Pd2La4O [I4/mmm]
functional: r2SCAN
plasma frequency: 2.71 eV
rms Fermi velocity: 3.00 ×10⁵ m/s
resistivity times mean free path: 22.7 ×10⁻¹⁶ Ω m²
lowest plasma frequency: 1.71 eV
highest plasma frequency: 3.10 eV
resistivity times mean free path along best axis: 17.9 ×10⁻¹⁶ Ω m²

HfKF5 [Immm]
functional: PBEsol
lowest optical phonon at the zone centre (negative if imaginary): 37.77 cm⁻¹
mean electronic relative permittivity: 1.909
long-wavelength refractive index (mean over directions): 1.381

TlScPuBr6 [P-31c]
functional: r²SCAN+U
magnetisation: 0.21 T

SnBa2Te3 [P-3m1], neutral Te vacancy defect (v_{Te}) (next to 3 Ba and 3 Sn), calculated in a cell of 24 atoms
functional: mBEEF
theoretical widest gap near the Fermi level: 1.042 eV
theoretical gap between filled and empty levels: 1.042 eV

Co2Hf2Si [Cmmm]
functional: r2SCAN
states at the Fermi level per eV per atom of its element (Hf 5d): 0.70
states at the Fermi level per eV per atom of its element (Co 3d): 0.58
states at the Fermi level per eV per atom of its element (Si 3p): 0.37

Ga6CuPd5 [Cmmm]
functional: r2SCAN
formation energy: -0.47 eV/atom

Li2Na2Cs4TeSe3 [Fmm2]
functional: PBEsol
lowest optical phonon at the zone centre (negative if imaginary): 41.33 cm⁻¹

NbTiHf2N4 [R-3m]
functional: r2SCAN
volume: 10.9 Å³/atom

Cs3Ag2ScF9 [P-3m1]
functional: r2SCAN
mean Bader basin volume (Cs): 31.6 Å³
mean Bader basin volume (Ag): 16.6 Å³
mean Bader basin volume (Sc): 8.1 Å³
mean Bader basin volume (F): 14.5 Å³

InAg2Mg [Fm-3m]
functional: r2SCAN
mean Bader charge (Mg): 1.59 e
mean Bader charge (Ag): -0.81 e
mean Bader charge (In): 0.03 e

InAg2Sr [P63/mmc]
functional: r2SCAN
interband ε2 (0.5 eV): 66
interband ε2 (0.75 eV): 33
interband ε2 (1 eV): 17
interband ε2 (1.25 eV): 9.5
interband ε2 (1.5 eV): 5.5
interband ε2 (2 eV): 5.9

K2Zn(SeO4)2·6H2O [P21/c]
functional: r²SCAN + spin-orbit coupling
r2SCAN gap with the coupling: 4.57 eV

NaCa2Si3O9H [P-1], holes
functional: HSE06 + spin-orbit coupling
remark: The holes are so heavy that they may hop rather than move in bands, which the calculation assumes
highest power factor over relaxation time (300 K): 2.9 ×10¹⁰ W/(m K² s)
highest power factor over relaxation time (600 K): 3.5 ×10¹⁰ W/(m K² s)
highest power factor over relaxation time (900 K): 3.8 ×10¹⁰ W/(m K² s)

Cd5SeS4 [R3m], electrons
functional: r²SCAN + spin-orbit coupling
highest power factor over relaxation time (300 K): 1.5 ×10¹⁰ W/(m K² s)
highest power factor over relaxation time (600 K): 4.1 ×10¹⁰ W/(m K² s)
highest power factor over relaxation time (900 K): 7.7 ×10¹⁰ W/(m K² s)

SrAs2O6 [P-31m], Li incorporated on the Sr sublattice (Li_{Sr})
functional: DD-RSH-CAM
transition level above valence band (+1/0): 2.65 eV
transition level below conduction band (+1/0): 4.95 eV
transition level above valence band (0/-1): 2.79 eV
transition level below conduction band (0/-1): 4.82 eV

CdCuAgGeSe4 [I-4], F incorporated on the Se sublattice (F_{Se})
functional: HSE06
transition level above valence band (+1/0): 0.81 eV
transition level below conduction band (+1/0): 0.00 eV

YbPuSi2O7 [C2]
functional: r²SCAN+U
energy above hull: 0.0 meV/atom
density: 6.63 g/cm³

RbMoTeO6 [P312]
functional: r2SCAN
density of states within about 0.2 eV of the Fermi level: 0.206 states/eV per atom

Rb2Ti4O9 [C2/m]
functional: r2SCAN
electrons per atom (filled shells, Rb 4p): 6.0
band centre from the valence band top (filled shells, Rb 4p): -8.79 eV
electrons per atom (filled shells, Ti 3d): 2.0
band centre from the valence band top (filled shells, Ti 3d): -2.64 eV
electrons per atom (filled shells, O 2p): 4.9
band centre from the valence band top (filled shells, O 2p): -1.88 eV

Cd3MgS2Se2 [R-3m]
functional: MACE-MPA-0 (machine-learned potential)
lowest optical phonon at the zone centre (negative if imaginary): 40.63 cm⁻¹

Sn2S3 [P21/m]
functional: r²SCAN + spin-orbit coupling
remark: The undoped crystal's own electrons and holes change the coefficient by 10 μV/K or more up to 10¹⁸ per cm³ at 600 K and up to 10¹⁹ at 900 K, and the second set's often at heavier doping and lower temperature too. Those values, of which some even have their sign reversed, hang on the gap, and on giving electrons and holes the same relaxation time. r2SCAN usually makes a gap too narrow. HSE06 gives these bands a gap of 0.95 eV
undoped conductivity over relaxation time (third, 300 K): 2.7e-05 ×10¹⁸ per Ω m s
undoped conductivity over relaxation time (third, 600 K): 0.020 ×10¹⁸ per Ω m s
undoped conductivity over relaxation time (third, 900 K): 0.25 ×10¹⁸ per Ω m s

FeMnKCl6 [P312]
functional: HSE06
sizes of the largest moments within atomic spheres (Mn): 4.48 μB
sizes of the largest moments within atomic spheres (Fe): 4.12 μB

(110)-oriented Bi2ZnK4 surface [C2221], terminated by a half-occupied layer of K over K, from the bulk band edges
functional: HSE06
surface electron affinity: 1.71 eV

Bi2O6S [C2/c]
functional: r2SCAN
highest polar longitudinal frequency: 1178 cm-1